DFT results

compound, space group, method, result
zirconium ruthenium phosphide (ZrRuP₂), "Cm, monoclinic", r2SCAN+rVV10, volume of the conventional unit cell 393.4 Å³; number of atoms in the cell 24
CuZnSn, Fmmm, PBE, volume of the conventional unit cell 455.2 Å³; number of atoms in the cell 24
Sr2AuIn, Amm2, MACE-MPA-0 (machine-learned potential), volume of the conventional unit cell 264.6 Å³; number of formula units Z 2
hafnium zirconium selenide (HfZr₃Se₈), "C2/m, monoclinic", PBEsol, volume of the conventional unit cell 507.6 Å³; number of atoms in the cell 24
B20 PtAl, -, OFR2, volume of the conventional unit cell 115.3 Å³; number of atoms in the cell 8
tungsten sulfide (WS₂), "P6̄m2, hexagonal", PET-OMat-S+D3(BJ) (machine-learned potential), volume of the conventional unit cell (Z = 3) 162.4 Å³
CdHgZn₂Te₂Se₂, "Cm, monoclinic", Stillinger-Weber (force field), volume of the conventional unit cell 449.8 Å³; number of formula units Z 2
strontium silver selenide (SrAg₅Se₄), "Immm, orthorhombic", r2SCAN, volume of the conventional unit cell 483.2 Å³; number of formula units Z 2